According to DFT (r2SCAN), Ag5F in Cm has a C_abs/V of a small sphere in water (400–700 nm) of 44 μm²/μm³ and a C_abs/V of a small sphere in water (700–1350 nm) of 5.3 μm²/μm³. At the DFT (r2SCAN) level, rhombohedral GeRh3Sm2 in R-3m shows a C_abs/V of a small sphere in water (400–700 nm) of 14 μm²/μm³ and a C_abs/V of a small sphere in water (700–1350 nm) of 3.9 μm²/μm³. At the DFT (r2SCAN) level, monoclinic Ga5Zn7 in C2/m shows a C_abs/V of a small sphere in water (400–700 nm) of 3.3 μm²/μm³ and a C_abs/V of a small sphere in water (700–1350 nm) of 1.4 μm²/μm³. At the DFT (r2SCAN) level, Ti2NbZn in P4/mmm shows a C_abs/V of a small sphere in water (400–700 nm) of 13 μm²/μm³ and a C_abs/V of a small sphere in water (700–1350 nm) of 5.0 μm²/μm³.